First-principles data

With r²SCAN, we obtain for Ti12NiAl3 in P4/mmm, #123 a zz component of the Ni electric-field-gradient tensor in its principal axis system of -1.76 ×10²¹ V/m², an EFG asymmetry parameter η at the Ni site of 0.23, a modulus of the nickel nuclear quadrupole coupling e²Qq/h of 6.89 MHz and a highest zero-field quadrupole resonance frequency of the Ni nuclei of 3.47 MHz. With HSE, we obtain for orthorhombic yttrium tungstate a net spin moment of 0.00 Bohr magnetons per atom. With r²SCAN, we obtain for Hf4GaC2P in P-6m2, #187 a barycentre of the filled part of the C 2p band referenced to the Fermi energy of -3.38 eV, a phosphorus 3p occupation number per atom of 3.8 and a barycentre of the filled part of the P 3p band referenced to the Fermi energy of -3.24 eV. Calculations on RaVOF4 in Fdd2, #43 with r2SCAN+U yield a NN V–O separation of 1.61 Å, a NN V–F separation of 1.90 Å and a NN Ra–F separation of 2.75 Å. Calculations on RbErP2O7 in P21/c with r²SCAN yield a B0 of 37 GPa. With r²SCAN, we obtain for Mg2Ga3Al3 in Pmmm a stiffness coefficient c11 of 114 GPa, a stiffness coefficient c12 of 45.7 GPa, a stiffness coefficient c13 of 43.6 GPa, a stiffness coefficient c22 of 107 GPa, a stiffness coefficient c23 of 48.5 GPa and a stiffness coefficient c33 of 85.0 GPa. Calculations on Gd3(BO3)2F3 in C2/c, #15 (at 600 kelvin) with r²SCAN yield a cutoff frequency for 50% of the phonon heat transport in 100 nm grains of 58 cm-1 and a cutoff frequency for 90% of the phonon heat transport in 100 nm grains of 379 cm-1. With r2SCAN + spin-orbit coupling, we obtain for p-type carriers in NaGeTaO5 in C2/c, #15 (remark: The holes are so heavy that they may hop rather than move in bands, which the calculation assumes) a highest power factor normalised by the relaxation time at 300 K of 15 ×10¹⁰ W/(m K² s), a highest power factor normalised by the relaxation time at 600 K of 22 ×10¹⁰ W/(m K² s) and a highest power factor normalised by the relaxation time at 900 K of 25 ×10¹⁰ W/(m K² s). Calculations on KTl4Cl5 in Immm with r2SCAN+rVV10 yield an E_above_hull of 31 meV atom⁻¹, a cohesive energy of 3.09 eV atom⁻¹, a density ρ of 5.40 g/cc and an E_form (SOC) of -1.328 eV atom⁻¹. Calculations on substitutional C on the N site (C_N) in Zn2AlO2N in Cmc21, #36 (chemical potentials set by the host's decomposition products) with r2SCAN with HSE06 band edges (remark: further charges may be stable) yield a formation energy in the +1 charge state with the Fermi level at the valence band maximum of 3.71 eV, a formation energy in the 0 charge state with the Fermi level at the valence band maximum of 4.85 eV and a formation energy in the -1 charge state with the Fermi level at the valence band maximum of 7.04 eV. With r²SCAN, we obtain for Rb2RuTa3O12 in R-3m a Ru spin moment magnitude (with SOC) of 0.50 Bohr magnetons and a net spin moment with SOC of 0.98 μB per formula unit. Calculations on lanthanum metaborate in P21/c, #14 with r²SCAN yield a dimensionless Fröhlich coupling strength for electrons of 16.4, a Fröhlich coupling constant α for holes of 6.90 and an effective longitudinal optical phonon frequency of 65 meV. Calculations on Hf2Ru3Ga in P4/mmm with r²SCAN yield a Drude plasma frequency of 4.75 eV, a r.m.s. Fermi speed of 6.14 ×10⁵ m/s, a product of electrical resistivity ρ and carrier mean free path λ of 14.6 ×10⁻¹⁶ Ω m², an ωp,min of 4.66 eV, a maximum plasma energy ħω_p of 4.79 eV and a product of bulk resistivity and mean free path (ρ0λ) along the optimal axis of 13.8 ×10⁻¹⁶ Ω m². Calculations on Sc2CuSi in P21/m, #11 with r²SCAN yield an E_f of -0.58 eV atom⁻¹. With r²SCAN, we obtain for CaGeWO6 in P-31c, #163 (at 600 kelvin) a cutoff frequency for 50% of the phonon heat transport in 100 nm grains of 65 cm-1 and a cutoff frequency for 90% of the phonon heat transport in 100 nm grains of 186 cm-1. With r²SCAN, we obtain for Nb4VW3 in Pmmn, #59 a niobium 4d occupation number per atom of 4.3, a barycentre of the filled part of the Nb 4d band referenced to the Fermi energy of -1.91 eV, a vanadium 3d occupation number per atom of 3.8, a barycentre of the filled part of the V 3d band referenced to the Fermi energy of -1.42 eV, a tungsten 5d occupation number per atom of 4.9 and a barycentre of the filled part of the W 5d band referenced to the Fermi energy of -2.26 eV. With r2SCAN+rVV10, we obtain for glassy Sb20Se67Te13 a density ρ of 5.066 g/cc and an avg. bond length of 2.595 Å. Calculations on PdPt4S8 in R-3m, #166 (at 300 kelvin) with r²SCAN yield a κ-weighted median phonon group velocity for transport along the least conductive direction of 1.5 km/s and a median τph (heat carriers, lowest-κ direction) of 11 ps. Calculations on Ge substituting for P (site 2 of 4) in In2GaP2As in Cm (1 in 12) with r2SCAN+SOC (remark: doubtful: it includes the strain energy of another functional's geometry) yield a substitutional energy of 1.67 eV. With r²SCAN, we obtain for DyNiSb2 in P4/nmm an atomic volume of 22.1 Å³ per atom. With r²SCAN, we obtain for Yb2BeSi2O7 in P-421m, #113 an average Bader volume of Yb of 14.7 Å^3, an average Bader volume of Be of 1.4 Å^3, an average Bader volume of Si of 2.8 Å^3 and an average Bader volume of O of 14.6 Å^3. Calculations on HfTa3Mn3Fe4Zn in P3m1 (double counting: fixed, bands: pbesol, kelvin: 600) with PBEsol+DMFT at 600 K with a fixed double counting yield a magnetic-ion share of the DMFT DOS at the gap edge where that share is smaller (0 if gapless or if a wide band sets the gap) of 0.00 %. Calculations on a (10-11)-oriented surface of beta-diniobium carbide in P-31m, #162 with r²SCAN yield a specific surface energy of 2.81 J m⁻². With r2SCAN+U, we obtain for K3UNb2O9 in P-3m1, #164 an electron mass m* in the basal (ab) plane of 1.0 m0 and an effective electron mass in the c direction of 1.8 m0. Calculations on a film of rhombohedral MoS2(0001) on hexagonal BN(0001) with r2SCAN+rVV10 yield a work of separation of 0.34 J m⁻², a d_min (film–substrate) of 3.37 Å and a dipole potential step across the interface of 0.24 eV. With r²SCAN, we obtain for post-perovskite manganese sesquioxide a net spin moment of 1.60 Bohr magnetons per atom. With HSE, we obtain for Ba3Bi4 in Fdd2, #43 a calculated minimum direct energy gap of 0.62 eV, a calculated E_gap with SO coupling of 0.15 eV and a calculated lowest direct energy gap with spin–orbit effects of 0.31 eV. With r²SCAN, we obtain for Mg2CdPt3Zn2 in Immm, #71 an E_f of -0.62 eV atom⁻¹. Calculations on C5H6ClN3O3 in P21/c, #14 with r2SCAN+rVV10 yield an E_above_hull of 417 meV atom⁻¹, a cohesive energy of 4.52 eV atom⁻¹ and a density ρ of 1.78 g/cc. Calculations on Ir3Te4Se2 in C2/m, #12 with r²SCAN yield a N(EF) with SOC of 0.20 per eV per atom. With GGA-PBEsol, we obtain for BaSrAgBi in F-43m, #216 (biaxial ε∥ = -2%, (111) plane) an E(ε) − E(0) of 5.493 meV atom⁻¹ and a half-trace of the in-plane stress tensor (compression negative) of -1.266 GPa. With HSE, we obtain for a N–vacancy defect pair (N_O–V_O) in B1 magnesium oxide (remark: N_O–v_O(+5) may not be converged; N_O(+4) may not be converged) an E_bind (energy released on pairing) for p-type limit, EF = Ev of -1.23 eV.